{"compound": "Ba4MgZn", "space_group": "P4/mmm, #123", "method": "DFT-r2SCAN", "product of resistivity and electron mean free path along the least favourable axis [×10⁻¹⁶ Ω m²]": 73.3, "spin polarization P of the electric current [%]": 4}
{"compound": "MnRh3Zn2", "space_group": "Cmmm", "method": "DFT-r2SCAN", "product of resistivity and electron mean free path along the least favourable axis [×10⁻¹⁶ Ω m²]": 21.5}
{"compound": "Zr2Ir3Ge", "space_group": "R-3m, #166", "method": "DFT-r2SCAN", "product of resistivity and electron mean free path along the least favourable axis [×10⁻¹⁶ Ω m²]": 17.1}
{"compound": "Ti2Co2Sn", "space_group": "Cmmm, #65", "method": "DFT-r2SCAN", "product of resistivity and electron mean free path along the least favourable axis [×10⁻¹⁶ Ω m²]": 37.5}
{"compound": "Ti4Mo2Si5", "space_group": "Ibam, #72", "method": "DFT-r2SCAN", "product of resistivity and electron mean free path along the least favourable axis [×10⁻¹⁶ Ω m²]": 88.8}
{"compound": "MgCo6As4", "space_group": "P-6m2", "method": "DFT-r2SCAN", "product of resistivity and electron mean free path along the least favourable axis [×10⁻¹⁶ Ω m²]": 138}
{"compound": "MoRh6Pd", "space_group": "P4/mmm, #123", "method": "DFT-r2SCAN", "product of resistivity and electron mean free path along the least favourable axis [×10⁻¹⁶ Ω m²]": 8.77}
{"compound": "HfTiGe", "space_group": "P-62m", "method": "DFT-r2SCAN", "product of resistivity and electron mean free path along the least favourable axis [×10⁻¹⁶ Ω m²]": 59.0}
{"compound": "HfMn8Al3", "space_group": "P3m1", "method": "DFT-r2SCAN", "product of resistivity and electron mean free path along the least favourable axis [×10⁻¹⁶ Ω m²]": 42.5}
{"compound": "La2ZrIr4Ge3", "space_group": "P-4m2, #115", "method": "DFT-r2SCAN", "product of resistivity and electron mean free path along the least favourable axis [×10⁻¹⁶ Ω m²]": 40.7}
{"compound": "TiGeSe", "space_group": "P4/nmm, #129", "method": "DFT-r2SCAN", "product of resistivity and electron mean free path along the least favourable axis [×10⁻¹⁶ Ω m²]": 191}
{"compound": "Y3Al5", "space_group": "Cmcm, #63", "method": "DFT-r2SCAN", "product of resistivity and electron mean free path along the least favourable axis [×10⁻¹⁶ Ω m²]": 28.4}
{"compound": "Sc2MnFe5B2", "space_group": "P4/mbm, #127", "method": "DFT-r2SCAN", "product of resistivity and electron mean free path along the least favourable axis [×10⁻¹⁶ Ω m²]": 27.9, "spin polarization P of the electric current [%]": 42}
{"compound": "Ba2InO4", "space_group": "I4/mmm, #139", "method": "DFT-r2SCAN", "product of resistivity and electron mean free path along the least favourable axis [×10⁻¹⁶ Ω m²]": 90.4, "spin polarization P of the electric current [%]": -100}
{"compound": "Ca2Cu3", "space_group": "Immm, #71", "method": "DFT-r2SCAN", "product of resistivity and electron mean free path along the least favourable axis [×10⁻¹⁶ Ω m²]": 18.8}
{"compound": "NbRuPdPt", "space_group": "Pmmm, #47", "method": "DFT-r2SCAN", "product of resistivity and electron mean free path along the least favourable axis [×10⁻¹⁶ Ω m²]": 15.4}